Computed values

orthorhombic Ti5C2N3 in Immm, no. 71 / r²SCAN / cell volume (20 atoms) 194.7 Å³
cubic NbRu3B in Pm-3m, no. 221 / HSE / unit cell volume 65.12 Å³ / number of formula units Z 1
monoclinic Y6CSb2S3 in C2/m, no. 12 / GGA-PBEsol / cell volume 556.3 Å³ / number of formula units Z 2
hexagonal BaAu3Bi3 in P63/m, no. 176 / r²SCAN / unit cell volume (Z = 2) 401.5 Å³
monoclinic Cd8SeS3Te4 in Pm, no. 6 / Stillinger-Weber (force field) / cell volume 472.4 Å³ / number of formula units Z 1 / volume per atom 29.53 Å³
trigonal SnIrTeSe6 in P-3m1, no. 164 / r2SCAN+rVV10 / cell volume 446.2 Å³ / number of formula units Z 2
hexagonal Sc3Zr3MnBiSb in P-6, no. 174 / MACE-MPA-0 (machine-learned potential) / cell volume 202.4 Å³ / number of formula units Z 1
tetragonal Eu2ZnGe2OS6 in P-421m, no. 113 / optB88-vdW / conventional cell volume 540.5 Å³ / number of atoms in the cell 24 / volume per atom 22.52 Å³
orthorhombic CaCr2B6 in Immm, no. 71 / r²SCAN / unit cell volume 164.2 Å³ / number of formula units Z 2 / volume per atom 9.123 Å³
tetragonal Rb2TlInF6 in I4/m, no. 87 / r2SCAN+rVV10 / unit cell volume 383.4 Å³ / number of formula units Z 2
SrPbTe2 in I41/amd / r2SCAN+rVV10 / conventional cell volume 571.8 Å³ / number of atoms in the cell 16
NaBi3O4Br2 in Amm2 / r²SCAN / volume of the conventional unit cell (Z = 2) 393.3 Å³
orthorhombic Ti2I5Br in Amm2, no. 38 / rev-vdW-DF2 / unit cell volume (16 atoms) 541.4 Å³
orthorhombic nickel monosilicide (NiSi) in Pmmn, no. 59 / r²SCAN / unit cell volume (Z = 2) 45.22 Å³
WRh3 in Pm-3m / r2SCAN+rVV10 / volume of the unit cell (4 atoms) 55.94 Å³
Sb3Se2 in R-3m / GAM / conventional cell volume (hexagonal axes, 15 atoms) 478.7 Å³ / volume per atom 31.91 Å³